With DFT (r2SCAN), we obtain for PdPtAgGa (space group P4mm) a hull distance of 38 meV/atom, an energy of cohesion of 4.32 eV per atom, a total density of states (TDOS) at EF of 0.26 per eV per atom, an unrenormalised electronic heat capacity coefficient of 2.48 mJ/(mol K²), a mass per unit volume of 13.01 g/cm3 and an energy of formation including the spin-orbit interaction of -0.424 eV per atom.
With DFT (r2SCAN), we obtain for La2Pd6In (space group P-3m1) a hull distance of 39 meV/atom, an energy of cohesion of 4.66 eV per atom, a total density of states (TDOS) at EF of 0.29 per eV per atom, an unrenormalised electronic heat capacity coefficient of 6.12 mJ/(mol K²) and a mass per unit volume of 9.48 g/cm3.
With r²SCAN+rVV10, we obtain for BaCuSb2 (space group P4/nmm, No. 129) a hull distance of 54 meV/atom, an energy of cohesion of 3.62 eV per atom, a total density of states (TDOS) at EF of 0.51 per eV per atom, an unrenormalised electronic heat capacity coefficient of 4.84 mJ/(mol K²), a mass per unit volume of 6.46 g/cm3 and an energy of formation including the spin-orbit interaction of -0.638 eV per atom.
With DFT (r2SCAN), we obtain for C2Hf4SbZn (space group P-6m2, No. 187) a hull distance of 81 meV/atom, an energy of cohesion of 6.30 eV per atom, a total density of states (TDOS) at EF of 0.46 per eV per atom, an unrenormalised electronic heat capacity coefficient of 8.64 mJ/(mol K²), a mass per unit volume of 11.45 g/cm3 and an energy of formation including the spin-orbit interaction of -0.712 eV per atom.
With DFT (r2SCAN), we obtain for Ca2Rh2Tl3 (space group C2/m) a hull distance of 4 meV/atom, an energy of cohesion of 3.42 eV per atom, a total density of states (TDOS) at EF of 0.36 per eV per atom, an unrenormalised electronic heat capacity coefficient of 6.02 mJ/(mol K²), a mass per unit volume of 9.27 g/cm3 and an energy of formation including the spin-orbit interaction of -0.410 eV per atom.
Calculations on Mo3Ti (space group Fm-3m, No. 225) with DFT (r2SCAN) yield a hull distance of 36 meV/atom, an energy of cohesion of 5.50 eV per atom, a total density of states (TDOS) at EF of 0.79 per eV per atom, an unrenormalised electronic heat capacity coefficient of 7.40 mJ/(mol K²) and a mass per unit volume of 8.96 g/cm3.
Calculations on BaBiPd (space group P63/mmc, No. 194) with r²SCAN+rVV10 yield a hull distance of 0.0 meV/atom, an energy of cohesion of 3.92 eV per atom, a total density of states (TDOS) at EF of 0.78 per eV per atom, an unrenormalised electronic heat capacity coefficient of 5.52 mJ/(mol K²), a mass per unit volume of 8.05 g/cm3 and an energy of formation including the spin-orbit interaction of -0.836 eV per atom.
With DFT (r2SCAN), we obtain for Ni9V2Zn (space group P4/mmm, No. 123) a hull distance of 4 meV/atom, an energy of cohesion of 4.60 eV per atom, a total density of states (TDOS) at EF of 0.21 per eV per atom, an unrenormalised electronic heat capacity coefficient of 6.0 mJ/(mol K²) and a mass per unit volume of 8.85 g/cm3.
With DFT (r2SCAN), we obtain for AgGe5Y8 (space group I-4, No. 82) a hull distance of 53 meV/atom, an energy of cohesion of 4.79 eV per atom, a total density of states (TDOS) at EF of 0.51 per eV per atom, an unrenormalised electronic heat capacity coefficient of 16.8 mJ/(mol K²) and a mass per unit volume of 5.63 g/cm3.
Calculations on MnTiN2 (space group Pnma) with DFT (r2SCAN) yield a hull distance of 1 meV/atom, an energy of cohesion of 5.64 eV per atom, a total density of states (TDOS) at EF of 0.26 per eV per atom, an unrenormalised electronic heat capacity coefficient of 2.44 mJ/(mol K²) and a mass per unit volume of 4.90 g/cm3.
With DFT (r2SCAN), we obtain for Pt3SSe4Y8 (space group R-3m, No. 166) a hull distance of 52 meV/atom, an energy of cohesion of 5.72 eV per atom, a total density of states (TDOS) at EF of 0.66 per eV per atom, an unrenormalised electronic heat capacity coefficient of 25.0 mJ/(mol K²), a mass per unit volume of 7.04 g/cm3 and an energy of formation including the spin-orbit interaction of -1.772 eV per atom.
With DFT (r2SCAN), we obtain for GeN2V4Zn (space group P-6m2, No. 187) a hull distance of 83 meV/atom, an energy of cohesion of 4.97 eV per atom, a total density of states (TDOS) at EF of 0.45 per eV per atom, an unrenormalised electronic heat capacity coefficient of 8.56 mJ/(mol K²) and a mass per unit volume of 6.52 g/cm3.
With r²SCAN+rVV10, we obtain for BaScSe2 (space group R-3m, No. 166) a hull distance of 83 meV/atom, an energy of cohesion of 5.01 eV per atom, a total density of states (TDOS) at EF of 0.50 per eV per atom, an unrenormalised electronic heat capacity coefficient of 4.68 mJ/(mol K²) and a mass per unit volume of 5.35 g/cm3.
With DFT (r2SCAN), we obtain for Ag2Ga2In (space group C2/m, No. 12) a hull distance of 92 meV/atom, an energy of cohesion of 2.71 eV per atom, a total density of states (TDOS) at EF of 0.31 per eV per atom, an unrenormalised electronic heat capacity coefficient of 3.70 mJ/(mol K²) and a mass per unit volume of 7.65 g/cm3.
Calculations on Au2Cu3Ga2 (space group C2/m, No. 12) with DFT (r2SCAN) yield a hull distance of 49 meV/atom, an energy of cohesion of 3.54 eV per atom, a total density of states (TDOS) at EF of 0.26 per eV per atom, an unrenormalised electronic heat capacity coefficient of 4.27 mJ/(mol K²), a mass per unit volume of 12.03 g/cm3 and an energy of formation including the spin-orbit interaction of -0.096 eV per atom.
Calculations on Si3SrY (space group Cmcm, No. 63) with DFT (r2SCAN) yield a hull distance of 35 meV/atom, an energy of cohesion of 4.57 eV per atom, a total density of states (TDOS) at EF of 0.47 per eV per atom, an unrenormalised electronic heat capacity coefficient of 5.50 mJ/(mol K²) and a mass per unit volume of 3.92 g/cm3.
Calculations on LaMg5Pt2 (space group Immm, No. 71) with DFT (r2SCAN) yield a hull distance of 13 meV/atom, an energy of cohesion of 3.65 eV per atom, a total density of states (TDOS) at EF of 0.51 per eV per atom, an unrenormalised electronic heat capacity coefficient of 9.60 mJ/(mol K²), a mass per unit volume of 6.20 g/cm3 and an energy of formation including the spin-orbit interaction of -0.658 eV per atom.
With DFT (r2SCAN), we obtain for Ag8Cu (space group I4/mmm, No. 139) a hull distance of 30 meV/atom, an energy of cohesion of 2.95 eV per atom, a total density of states (TDOS) at EF of 0.25 per eV per atom, an unrenormalised electronic heat capacity coefficient of 5.40 mJ/(mol K²) and a mass per unit volume of 10.26 g/cm3.
Calculations on BiSb2Sc4Se (space group P2/m, No. 10) with DFT (r2SCAN) yield a hull distance of 33 meV/atom, an energy of cohesion of 4.46 eV per atom, a total density of states (TDOS) at EF of 0.30 per eV per atom, an unrenormalised electronic heat capacity coefficient of 5.68 mJ/(mol K²), a mass per unit volume of 5.99 g/cm3 and an energy of formation including the spin-orbit interaction of -1.204 eV per atom.
Calculations on Fe8IrNb3 (space group R3m, No. 160) with DFT (r2SCAN) yield a hull distance of 83 meV/atom, an energy of cohesion of 5.39 eV per atom, a total density of states (TDOS) at EF of 0.92 per eV per atom, an unrenormalised electronic heat capacity coefficient of 26.0 mJ/(mol K²), a mass per unit volume of 9.55 g/cm3 and an energy of formation including the spin-orbit interaction of -0.081 eV per atom.
Calculations on Ca2BN (space group C2/m) with r²SCAN+rVV10 yield a hull distance of 18 meV/atom, an energy of cohesion of 4.73 eV per atom, a total density of states (TDOS) at EF of 0.29 per eV per atom, an unrenormalised electronic heat capacity coefficient of 2.72 mJ/(mol K²) and a mass per unit volume of 2.23 g/cm3.
With DFT (r2SCAN), we obtain for RhSn4Y2 (space group Amm2, No. 38) a hull distance of 64 meV/atom, an energy of cohesion of 4.47 eV per atom, a total density of states (TDOS) at EF of 0.47 per eV per atom, an unrenormalised electronic heat capacity coefficient of 7.70 mJ/(mol K²), a mass per unit volume of 7.25 g/cm3 and an energy of formation including the spin-orbit interaction of -0.650 eV per atom.
With DFT (r2SCAN), we obtain for Zr6CON (space group P42nm) a hull distance of 31 meV/atom, an energy of cohesion of 6.85 eV per atom, a total density of states (TDOS) at EF of 0.47 per eV per atom, an unrenormalised electronic heat capacity coefficient of 9.90 mJ/(mol K²) and a mass per unit volume of 6.63 g/cm3.
With DFT (r2SCAN), we obtain for HfPd5Pt6 (space group P2/m) a hull distance of 11 meV/atom, an energy of cohesion of 5.48 eV per atom, a total density of states (TDOS) at EF of 1.16 per eV per atom, an unrenormalised electronic heat capacity coefficient of 32.8 mJ/(mol K²), a mass per unit volume of 16.89 g/cm3 and an energy of formation including the spin-orbit interaction of -0.392 eV per atom.
With DFT (r2SCAN), we obtain for GaMoTa (space group I4mm, No. 107) a hull distance of 76 meV/atom, an energy of cohesion of 5.69 eV per atom, a total density of states (TDOS) at EF of 0.32 per eV per atom, an unrenormalised electronic heat capacity coefficient of 2.22 mJ/(mol K²), a mass per unit volume of 11.87 g/cm3 and an energy of formation including the spin-orbit interaction of -0.214 eV per atom.
Calculations on CoGa2Ir2NiTi2 (space group P-4m2, No. 115) with DFT (r2SCAN) yield a hull distance of 0.0 meV/atom, an energy of cohesion of 5.54 eV per atom, a total density of states (TDOS) at EF of 0.47 per eV per atom, an unrenormalised electronic heat capacity coefficient of 8.80 mJ/(mol K²) and a mass per unit volume of 11.3 g/cm3.
Calculations on Ca2Au2Zn15 (space group R-3m) with DFT (r2SCAN) yield a hull distance of 33 meV/atom, an energy of cohesion of 2.00 eV per atom, a total density of states (TDOS) at EF of 0.32 per eV per atom, an unrenormalised electronic heat capacity coefficient of 14.2 mJ/(mol K²), a mass per unit volume of 7.87 g/cm3 and an energy of formation including the spin-orbit interaction of -0.262 eV per atom.
With DFT (r2SCAN), we obtain for La2OSi2Y2 (space group I4/mmm, No. 139) a hull distance of 0.0 meV/atom, an energy of cohesion of 5.52 eV per atom, a total density of states (TDOS) at EF of 0.43 per eV per atom, an unrenormalised electronic heat capacity coefficient of 7.14 mJ/(mol K²) and a mass per unit volume of 5.16 g/cm3.
Calculations on CuInMg2 (space group Amm2, No. 38) with DFT (r2SCAN) yield a hull distance of 79 meV/atom, an energy of cohesion of 2.48 eV per atom, a total density of states (TDOS) at EF of 0.30 per eV per atom, an unrenormalised electronic heat capacity coefficient of 2.84 mJ/(mol K²) and a mass per unit volume of 4.88 g/cm3.
With r²SCAN+rVV10, we obtain for LaSnSb2 (space group C2221) a hull distance of 66 meV/atom, an energy of cohesion of 4.04 eV per atom, a total density of states (TDOS) at EF of 0.53 per eV per atom, an unrenormalised electronic heat capacity coefficient of 5.00 mJ/(mol K²), a mass per unit volume of 7.00 g/cm3 and an energy of formation including the spin-orbit interaction of -0.720 eV per atom.
With DFT (r2SCAN), we obtain for FeRuZr2 (space group P4/mmm, No. 123) a hull distance of 64 meV/atom, an energy of cohesion of 5.96 eV per atom, a total density of states (TDOS) at EF of 0.41 per eV per atom, an unrenormalised electronic heat capacity coefficient of 3.84 mJ/(mol K²) and a mass per unit volume of 8.36 g/cm3.
Calculations on F4In2Np (space group P-1, No. 2) with r²SCAN+rVV10 yield a hull distance of 279 meV/atom, an energy of cohesion of 4.64 eV per atom, a total density of states (TDOS) at EF of 0.40 per eV per atom, an unrenormalised electronic heat capacity coefficient of 6.58 mJ/(mol K²), a mass per unit volume of 5.18 g/cm3 and an energy of formation including the spin-orbit interaction of -2.644 eV per atom.